Simulation summary

Q: What does PBEsol+DMFT give for Fe₆SiSn₂ in P6̄2m?
A: The electronic heat capacity coefficient γ is 405.09 mJ/(mol K²).

Q: What does r²SCAN give for YAuAl in P-6m2?
A: The energy above hull is 38 meV/atom, the cohesive energy is 4.56 eV/atom, the states at Fermi level is 0.35 per eV per atom, the unenhanced Sommerfeld coefficient is 2.49 mJ/(mol K²), the density is 8.18 g/cm³ and the formation energy with spin-orbit coupling is -0.878 eV/atom.

Task: estimate the r²SCAN result for ScZr6Rh2 in C2/m.
Answer: energy above hull 52 meV/atom, cohesive energy 5.83 eV/atom, states at Fermi level 0.93 per eV per atom, unenhanced Sommerfeld coefficient 19.62 mJ/(mol K²) and density 7.15 g/cm³

Task: estimate the r²SCAN result for SmRu₂CP in Cmcm.
Answer: energy above hull 0.0 meV/atom, states at Fermi level 0.30 per eV per atom, unenhanced Sommerfeld coefficient 3.60 mJ/(mol K²) and density 8.82 g/cm³

Q: What does r²SCAN give for the Sc-Pd-Pt compound Sc₃Pd₂Pt in P3̄m1?
A: The energy above hull is 0.0 meV/atom, the cohesive energy is 5.39 eV/atom, the states at Fermi level is 0.61 per eV per atom, the unenhanced Sommerfeld coefficient is 8.58 mJ/(mol K²), the density is 8.44 g/cm³ and the formation energy with spin-orbit coupling is -1.052 eV/atom.

Q: What does r²SCAN give for the Pd-Pt-Ag compound Pd₂Pt₉Ag in P4/mmm?
A: The energy above hull is 17 meV/atom, the cohesive energy is 5.20 eV/atom, the states at Fermi level is 1.41 per eV per atom, the unenhanced Sommerfeld coefficient is 40.0 mJ/(mol K²), the density is 18.77 g/cm³ and the formation energy with spin-orbit coupling is -0.015 eV/atom.

Task: estimate the r²SCAN result for the V-Pt-Ga compound V₁₂PtGa₃ in Pmmm.
Answer: energy above hull 16 meV/atom, cohesive energy 4.71 eV/atom, states at Fermi level 1.02 per eV per atom, unenhanced Sommerfeld coefficient 38.6 mJ/(mol K²), density 7.72 g/cm³ and formation energy with spin-orbit coupling -0.320 eV/atom

Q: What does r2SCAN+rVV10 give for NbS₄ (niobium sulfide) in C2/c?
A: The isochoric heat capacity (50 K) is 22.0 J/(mol K), the isochoric heat capacity (100 K) is 53.0 J/(mol K), the isochoric heat capacity (200 K) is 91.0 J/(mol K), the isochoric heat capacity (298 K) is 106.5 J/(mol K), the isochoric heat capacity (600 K) is 119.5 J/(mol K) and the isochoric heat capacity (1000 K) is 123.0 J/(mol K).

Q: What does r²SCAN give for CuGeSiP₃ in Cm?
A: The volume at 300 K is 18.62 Å³/atom, the density at 300 K is 3.82 g/cm³, the static bulk modulus is 97 GPa, the bulk modulus at 0 K is 95 GPa, the bulk modulus at 300 K is 94 GPa and the heat capacity at constant pressure at 300 K is 128.4 J/(mol K).

Q: What does r²SCAN give for Ca₃Ga₂Ge₄ (calcium gallium germanide) in C2/m?
A: The energy above hull is 50 meV/atom, the cohesive energy is 3.60 eV/atom, the states at Fermi level is 0.08 per eV per atom, the unenhanced Sommerfeld coefficient is 1.62 mJ/(mol K²) and the density is 4.58 g/cm³.

Task: estimate the PBEsol+DMFT result for BaRh2Zn in R-3m.
Answer: electronic heat capacity coefficient γ 6.544 mJ/(mol K²)

Q: What does r²SCAN give for CdGeN₂ in Pna2₁?
A: The vibrational entropy (50 K) is 6.4 J/(mol K), the vibrational entropy (100 K) is 22.8 J/(mol K), the vibrational entropy (200 K) is 54.0 J/(mol K), the vibrational entropy (298 K) is 80.4 J/(mol K), the vibrational entropy (600 K) is 138.8 J/(mol K) and the vibrational entropy (1000 K) is 186.8 J/(mol K).